Computed values

AlZr6O in R-3, (11-20) surface plane, slab thickness = 8.4 Å | r2SCAN | calculated band gap: 0.00 eV
Au2GeSe3 in Cmc21, +1.5% biaxial strain in the (100) plane | M06-SX | calculated band gap: 1.76 eV